{"formula": "Cu2SiTe3", "sg": "Cc", "xc": "perturbation theory (r²SCAN)", "electronic contribution to the dielectric constant as entered in AMSET": 14.6}
{"formula": "In3AgRh2La3", "sg": "P-62m", "xc": "DFT-r2SCAN", "real part of the dielectric function at 633 nm": -0.67, "imaginary part of the dielectric constant at a wavelength of 633 nm": 19}
{"formula": "NiCo5W2", "sg": "Amm2", "xc": "DFT-r2SCAN", "heat of formation [eV atom⁻¹]": 0.06}
{"formula": "GaO", "sg": "P41212", "case": "F on O's site, in the growth that favours it most", "xc": "r²SCAN with HSE06 band edges", "remark": "further charges may be stable", "E_form at the VBM (q = +1) [eV]": -1.73, "E_form at the VBM (q = 0) [eV]": 1.70, "E_form at the VBM (q = -1) [eV]": 4.29}
{"formula": "MnCaCs2Br6", "sg": "P-3m1", "xc": "DFT-PBEsol", "remark": "doubtful", "harmonic mean of the directional hole effective masses [mₑ]": 1.974}
{"formula": "Cu3Au-type Pt3Ni", "xc": "MACE-MPA-0 (machine-learned potential)", "minimum optical phonon frequency ω_min at the Γ point (imaginary modes negative) [cm^-1]": 109.9}
{"formula": "AgRb2CsF4", "sg": "Cmcm", "xc": "DFT-r2SCAN", "hole effective mass along the a axis [mₑ]": 1.6}
{"formula": "Ni3Np2P4", "sg": "P-4m2", "xc": "DFT-r2SCAN", "density ρ [g cm⁻³]": 9.21, "signed distance to the hull of all other phases (positive above) [meV atom⁻¹]": -2, "E_coh per atom [eV atom⁻¹]": 5.05, "DOS at the Fermi level [per eV per atom]": 0.40}
{"formula": "GaNiV", "sg": "P63/mmc", "case": "neutral vacant gallium site, simulation box of 36 atoms", "xc": "HISS", "D(E) averaged from about 0.4 eV below to about 0.4 eV above E_F [states/eV per atom]": 0.434}
{"formula": "Sc4C", "sg": "P-3m1", "case": "(10-10) surface, ending in 2 Sc over C", "xc": "DFT-r2SCAN", "azimuthally averaged tensile surface stress [N/m]": 0.6}
{"formula": "Au3AgMg4Sr2", "sg": "P-4m2", "xc": "DFT-r2SCAN", "partial DOS of Sr 4d states at E_F per eV and Sr atom": 0.68, "partial DOS of Ag 4d states at E_F per eV and Ag atom": 0.025, "partial DOS of Au 5d states at E_F per eV and Au atom": 0.041}
{"formula": "ZnCd2S2Te", "sg": "P3m1", "case": "ε_[1-100] = -0.75%, uniaxial", "xc": "HSE12s", "calculated energy band gap [eV]": 0.52}
{"formula": "ZrP2", "sg": "I4/mcm", "xc": "DFT-r2SCAN", "average partial charge on zirconium by Bader partitioning [e]": 1.81, "average partial charge on phosphorus by Bader partitioning [e]": -0.90}
{"formula": "ordered Hg0.75Cd0.25S", "sg": "Pmn21", "case": "lithium dopant on a mercury site, under growth conditions most conducive to the defect, on the 2a site at (0, 0.17, 0)", "xc": "r²SCAN+rVV10 with HSE06 band edges", "formation energy ΔE_f with the Fermi level at the center of the bandgap [eV]": 0.37}
{"formula": "Ru7Ca2O18", "sg": "P-1", "xc": "PBEsol+U", "remark": "without LO-TO splitting", "highest phonon wavenumber at q = 0 (without LO–TO splitting) [cm^-1]": 774}
{"formula": "SrCa3Hf4O12", "sg": "Pm", "xc": "DFT-r2SCAN", "remark": "signs depend on the cell's orientation", "piezoelectric strain coefficient d31 [pC/N]": 0.0, "piezoelectric strain coefficient d32 [pC/N]": 0.2, "piezoelectric strain coefficient d33 [pC/N]": 0.1, "piezoelectric strain coefficient d35 [pC/N]": -1.7}